Computed values

When cubic Ag3NbSe4 [P-43m] (gap: HSE06, wavelength: 589, thickness: 500) is calculated with r2SCAN+rVV10 with independent particles and HSE06's gap, where absorption reaches 1 per μm (remark: by direct transitions alone, 0.47 eV above the indirect gap), the threshold energy hν for an absorption coefficient of 1 per micron is 2.65 eV.
We ran r2SCAN+rVV10 with independent particles and G0W0's gap, where absorption reaches 1 per μm on tetragonal Zn4SbPI2 [I-4] (gap: G0W0, wavelength: 1550, thickness: 500) and found that its threshold energy hν for an absorption coefficient of 1 per micron is 2.66 eV.
When orthorhombic copper zinc silicon sulfide [Pmn21] is calculated with r2SCAN with independent particles and HSE06's gap, where absorption reaches 1 per μm, the threshold energy hν for an absorption coefficient of 1 per micron is 2.94 eV.
When tetragonal Pd2TeI2 [I41/amd] is calculated with an independent-particle absorption spectrum (r2SCAN+rVV10, shifted to HSE06's gap) (remark: by direct transitions alone, 0.24 eV above the indirect gap), the threshold energy hν for an absorption coefficient of 1 per micron is 1.35 eV.
We ran r2SCAN+rVV10 with independent particles and HSE06's gap, where absorption reaches 1 per μm on rhombohedral sodium indate [R-3m] (remark: by direct transitions alone, 0.46 eV above the indirect gap) and found that its threshold energy hν for an absorption coefficient of 1 per micron is 4.11 eV.
We ran r2SCAN+rVV10 with independent particles and HSE06's gap, where absorption reaches 1 per μm on cubic LiScIn2Cl6 [Fm-3m] (remark: by direct transitions alone, 0.32 eV above the indirect gap) and found that its threshold energy hν for an absorption coefficient of 1 per micron is 4.51 eV.
When monoclinic InTeI [P21/c] is calculated with an independent-particle absorption spectrum (r2SCAN, shifted to HSE06's gap), the threshold energy hν for an absorption coefficient of 1 per micron is 2.39 eV, the independent-particle electronic dielectric constant is 6.78, the difference in optical absorption threshold between polarizations is 0.12 eV and the calculated absorption onset offset E_onset − Eg is 0.09 eV.
We ran r2SCAN+rVV10 with independent particles and HSE06's gap, where absorption reaches 1 per μm on monoclinic Sc(SO4)Br [C2/c] (gap: HSE06, wavelength: 589, thickness: 500) and found that its threshold energy hν for an absorption coefficient of 1 per micron is 5.08 eV.
We ran r2SCAN+rVV10 with independent particles and HSE06's gap, where absorption reaches 1 per μm on Ba2VSeS4 [P-1] (gap: HSE06, wavelength: 589, thickness: 500) (remark: by direct transitions alone, 0.13 eV above the indirect gap) and found that its threshold energy hν for an absorption coefficient of 1 per micron is 2.15 eV.
When Ba2P2Se6 [P21/c] is calculated with r2SCAN with independent particles and HSE06's gap, where absorption reaches 1 per μm (remark: by direct transitions alone, 0.19 eV above the indirect gap), the threshold energy hν for an absorption coefficient of 1 per micron is 3.36 eV.
We ran r2SCAN+rVV10 with independent particles and HSE06's gap, where absorption reaches 1 per μm on tetragonal Ba2ThS6 [P42/nmc] (remark: by direct transitions alone, 0.37 eV above the indirect gap) and found that its threshold energy hν for an absorption coefficient of 1 per micron is 2.65 eV.
We ran r2SCAN with independent particles and HSE06's gap, where absorption reaches 1 per μm on tetragonal K4SeS [I41/amd] and found that its threshold energy hν for an absorption coefficient of 1 per micron is 3.30 eV.
When orthorhombic BaSn2Te2S [Imm2] (gap: HSE06, wavelength: 589, thickness: 500) is calculated with r2SCAN with independent particles and HSE06's gap, where absorption reaches 1 per μm, the threshold energy hν for an absorption coefficient of 1 per micron is 0.76 eV.
We ran r2SCAN+rVV10 with independent particles and HSE06's gap, where absorption reaches 1 per μm on tetragonal Sr3SnCl8 [I4/mmm] (remark: by direct transitions alone, 0.40 eV above the indirect gap) and found that its threshold energy hν for an absorption coefficient of 1 per micron is 5.06 eV.
We ran r2SCAN+rVV10 with independent particles and HSE06's gap, where absorption reaches 1 per μm on hexagonal SrAs [P-62m] (gap: HSE06, wavelength: 589, thickness: 500) (remark: by direct transitions alone, 1.32 eV above the indirect gap) and found that its threshold energy hν for an absorption coefficient of 1 per micron is 1.98 eV.
We ran r2SCAN+rVV10 with independent particles and HSE06's gap, where absorption reaches 1 per μm on orthorhombic In2ZrOF4 [Pnma] and found that its threshold energy hν for an absorption coefficient of 1 per micron is 2.90 eV.
When Na4ZnPCl3 [P63/mmc] (gap: HSE06, wavelength: 589, thickness: 500) is calculated with r2SCAN with independent particles and HSE06's gap, where absorption reaches 1 per μm, the threshold energy hν for an absorption coefficient of 1 per micron is 2.45 eV.
When trigonal CaLa2GeI4 [P-3m1] (gap: G0W0, wavelength: 1064, thickness: 500) is calculated with r2SCAN+rVV10 with independent particles and G0W0's gap, where absorption reaches 1 per μm (remark: by direct transitions alone, 0.06 eV above the indirect gap), the threshold energy hν for an absorption coefficient of 1 per micron is 0.88 eV.
We ran r2SCAN with independent particles and G0W0's gap, where absorption reaches 1 per μm on orthorhombic Ba3LuSb2O9 [Immm] (gap: G0W0, wavelength: 297, thickness: 500) (remark: by direct transitions alone, 0.14 eV above the indirect gap) and found that its threshold energy hν for an absorption coefficient of 1 per micron is 3.50 eV.
We ran r2SCAN+rVV10 with independent particles and HSE06's gap, where absorption reaches 1 per μm on orthorhombic TaI2Cl2 [Immm] (remark: 0.61 eV above the gap) and found that its threshold energy hν for an absorption coefficient of 1 per micron is 2.61 eV.